DFT results

Ac1 H1 Sn1 (space group No. 63) by r²SCAN -> energy above hull 0.0 meV/atom, cohesive energy 3.84 eV/atom, states at Fermi level 0.21 per eV per atom, unenhanced Sommerfeld coefficient 1.47 mJ/(mol K²), density 8.17 g/cm³, formation energy with spin-orbit coupling -0.796 eV/atom
Cu2 Mn1 S4 Sb1 (space group No. 121) by r²SCAN -> energy above hull 94 meV/atom, cohesive energy 3.62 eV/atom, states at Fermi level 0.23 per eV per atom, unenhanced Sommerfeld coefficient 4.32 mJ/(mol K²), density 4.32 g/cm³, formation energy with spin-orbit coupling -0.441 eV/atom
Np2 Rb3 S7 (space group No. 65) by r²SCAN+rVV10 -> energy above hull 133 meV/atom, cohesive energy 4.24 eV/atom, states at Fermi level 0.16 per eV per atom, unenhanced Sommerfeld coefficient 4.4 mJ/(mol K²), density 4.73 g/cm³, formation energy with spin-orbit coupling -1.440 eV/atom
As1 Cu3 Se4 (space group No. 31) by r²SCAN -> energy above hull 8 meV/atom, cohesive energy 3.27 eV/atom, states at Fermi level 0.17 per eV per atom, unenhanced Sommerfeld coefficient 3.28 mJ/(mol K²), density 5.66 g/cm³; vs experimental value: As1 Cu3 Se4 (I-42m): density = 5.61 g/cm³
Ag1 Br2 F4 Pt1 (space group No. 12) by r²SCAN -> energy above hull 24 meV/atom, cohesive energy 2.93 eV/atom, states at Fermi level 0.37 per eV per atom, unenhanced Sommerfeld coefficient 6.96 mJ/(mol K²), density 6.26 g/cm³, formation energy with spin-orbit coupling -1.100 eV/atom
As2 La6 Sb1 Te3 (space group No. 12) by r²SCAN+rVV10 -> energy above hull 8 meV/atom, cohesive energy 5.32 eV/atom, states at Fermi level 0.42 per eV per atom, unenhanced Sommerfeld coefficient 11.9 mJ/(mol K²), density 6.34 g/cm³, formation energy with spin-orbit coupling -1.836 eV/atom
Ir5Ga2Si (space group Pbam) by r²SCAN -> energy above hull 12 meV/atom, cohesive energy 6.17 eV/atom, states at Fermi level 0.29 per eV per atom, unenhanced Sommerfeld coefficient 5.44 mJ/(mol K²), density 17 g/cm³, formation energy with spin-orbit coupling -0.391 eV/atom
Sr2PdCuIn4 (space group Amm2) by r²SCAN -> energy above hull 37 meV/atom, cohesive energy 3.19 eV/atom, states at Fermi level 0.39 per eV per atom, unenhanced Sommerfeld coefficient 7.36 mJ/(mol K²), density 6.76 g/cm³
N1 Sb1 Ti3 (space group No. 12) by r²SCAN -> energy above hull 102 meV/atom, cohesive energy 5.30 eV/atom, states at Fermi level 0.56 per eV per atom, unenhanced Sommerfeld coefficient 6.60 mJ/(mol K²), density 6.12 g/cm³, formation energy with spin-orbit coupling -1.025 eV/atom
Ge3 La3 Zn1 (space group No. 44) by r²SCAN -> energy above hull 37 meV/atom, cohesive energy 4.40 eV/atom, states at Fermi level 0.44 per eV per atom, unenhanced Sommerfeld coefficient 7.28 mJ/(mol K²), density 6.52 g/cm³
Ag1 Cd1 Sb1 (space group No. 216) by r²SCAN+rVV10 -> energy above hull 70 meV/atom, cohesive energy 2.42 eV/atom, states at Fermi level 0.28 per eV per atom, unenhanced Sommerfeld coefficient 2.01 mJ/(mol K²), density 7.98 g/cm³, formation energy with spin-orbit coupling 0.007 eV/atom
Mo3 Pd1 Ti4 (space group No. 47) by r²SCAN -> energy above hull 53 meV/atom, cohesive energy 5.19 eV/atom, states at Fermi level 1.05 per eV per atom, unenhanced Sommerfeld coefficient 19.84 mJ/(mol K²), density 7.79 g/cm³
Ba1 Mn1 Ni1 P2 (space group No. 119) by r²SCAN -> energy above hull 42 meV/atom, cohesive energy 4.26 eV/atom, states at Fermi level 0.38 per eV per atom, unenhanced Sommerfeld coefficient 4.45 mJ/(mol K²), density 5.35 g/cm³
Ag6 Ge2 Y1 (space group No. 123) by r²SCAN -> energy above hull 50 meV/atom, cohesive energy 3.42 eV/atom, states at Fermi level 0.31 per eV per atom, unenhanced Sommerfeld coefficient 6.57 mJ/(mol K²), density 8.72 g/cm³
Ca2 Ge1 N1 Sr1 (space group No. 123) by r²SCAN -> energy above hull 56 meV/atom, cohesive energy 3.71 eV/atom, states at Fermi level 0.59 per eV per atom, unenhanced Sommerfeld coefficient 7.00 mJ/(mol K²), density 3.55 g/cm³
Ag1 Ba1 Ca1 Zn1 (space group No. 216) by r²SCAN -> energy above hull 101 meV/atom, cohesive energy 2.28 eV/atom, states at Fermi level 0.85 per eV per atom, unenhanced Sommerfeld coefficient 8.04 mJ/(mol K²), density 4.91 g/cm³
C1 Ga1 Hf2 (space group No. 160) by r²SCAN -> energy above hull 58 meV/atom, cohesive energy 6.60 eV/atom, states at Fermi level 0.22 per eV per atom, unenhanced Sommerfeld coefficient 2.04 mJ/(mol K²), density 11.2 g/cm³, formation energy with spin-orbit coupling -0.810 eV/atom
Cu1 Fe1 O6 Sr2 (space group No. 225) by r²SCAN+U -> energy above hull 93 meV/atom, states at Fermi level 0.40 per eV per atom, unenhanced Sommerfeld coefficient 9.5 mJ/(mol K²), density 5.74 g/cm³
Au1 Pd2 Sc1 Zn2 (space group No. 164) by r²SCAN -> energy above hull 89 meV/atom, cohesive energy 3.71 eV/atom, states at Fermi level 0.46 per eV per atom, unenhanced Sommerfeld coefficient 6.54 mJ/(mol K²), density 10.32 g/cm³, formation energy with spin-orbit coupling -0.618 eV/atom
Au4 Ca1 Sn12 (space group No. 204) by r²SCAN -> energy above hull 41 meV/atom, cohesive energy 3.38 eV/atom, states at Fermi level 0.38 per eV per atom, unenhanced Sommerfeld coefficient 15.0 mJ/(mol K²), density 8.39 g/cm³, formation energy with spin-orbit coupling -0.166 eV/atom
Pd5 Pu1 (space group No. 65) by r²SCAN -> energy above hull 0.0 meV/atom, cohesive energy 4.48 eV/atom, states at Fermi level 0.63 per eV per atom, unenhanced Sommerfeld coefficient 8.88 mJ/(mol K²), density 12.92 g/cm³, formation energy with spin-orbit coupling -0.548 eV/atom
Mg2FeCuGa4 (space group Amm2) by r²SCAN -> energy above hull 70 meV/atom, cohesive energy 3.02 eV/atom, states at Fermi level 0.30 per eV per atom, unenhanced Sommerfeld coefficient 5.68 mJ/(mol K²), density 5.79 g/cm³
AgCu2TeSe (space group P21/m) by r²SCAN -> energy above hull 44 meV/atom, cohesive energy 3.19 eV/atom, states at Fermi level 0.41 per eV per atom, unenhanced Sommerfeld coefficient 4.85 mJ/(mol K²), density 7.01 g/cm³, formation energy with spin-orbit coupling -0.098 eV/atom
Ca1 Rh2 Zn9 (space group No. 141) by r²SCAN -> energy above hull 22 meV/atom, cohesive energy 2.52 eV/atom, states at Fermi level 0.41 per eV per atom, unenhanced Sommerfeld coefficient 11.5 mJ/(mol K²), density 7.41 g/cm³
B1 Li2 Pt3 (space group No. 212) by r²SCAN -> energy above hull 0.0 meV/atom, cohesive energy 5.00 eV/atom, states at Fermi level 0.30 per eV per atom, unenhanced Sommerfeld coefficient 4.20 mJ/(mol K²), density 12.95 g/cm³, formation energy with spin-orbit coupling -0.576 eV/atom; vs experimental value: Sommerfeld coefficient = 9.6 mJ/(mol K²) (normal state in field above Hc2)
PdCu2Au (space group I4/mmm) by r²SCAN -> energy above hull 0.0 meV/atom, cohesive energy 3.97 eV/atom, states at Fermi level 0.25 per eV per atom, unenhanced Sommerfeld coefficient 2.36 mJ/(mol K²), density 12.93 g/cm³, formation energy with spin-orbit coupling -0.149 eV/atom
O1 Zr4 (space group No. 148) by r²SCAN -> energy above hull 0.0 meV/atom, cohesive energy 6.34 eV/atom, states at Fermi level 0.34 per eV per atom, unenhanced Sommerfeld coefficient 4.00 mJ/(mol K²), density 6.61 g/cm³
Ba1 O16 Pd8 (space group No. 7) by r²SCAN -> energy above hull 0.0 meV/atom, cohesive energy 3.94 eV/atom, states at Fermi level 0.32 per eV per atom, unenhanced Sommerfeld coefficient 18.8 mJ/(mol K²), density 6.66 g/cm³
Ce3 Mn1 Na4 Se8 (space group No. 166) by r²SCAN+rVV10 -> energy above hull 14 meV/atom, cohesive energy 4.37 eV/atom, states at Fermi level 0.88 per eV per atom, unenhanced Sommerfeld coefficient 33.1 mJ/(mol K²), density 4.83 g/cm³
Sr2NiPtO6 (space group C2/m) by r²SCAN+U -> energy above hull 42 meV/atom, states at Fermi level 0.36 per eV per atom, unenhanced Sommerfeld coefficient 8.5 mJ/(mol K²), density 7.12 g/cm³, formation energy with spin-orbit coupling -1.818 eV/atom
Ca1 Ir1 La1 (space group No. 62) by r²SCAN -> energy above hull 16 meV/atom, cohesive energy 4.92 eV/atom, states at Fermi level 0.35 per eV per atom, unenhanced Sommerfeld coefficient 2.46 mJ/(mol K²), density 7.67 g/cm³, formation energy with spin-orbit coupling -0.521 eV/atom
Ga1 Si2 Y2 (space group No. 71) by r²SCAN -> energy above hull 49 meV/atom, cohesive energy 4.83 eV/atom, states at Fermi level 0.45 per eV per atom, unenhanced Sommerfeld coefficient 5.35 mJ/(mol K²), density 4.93 g/cm³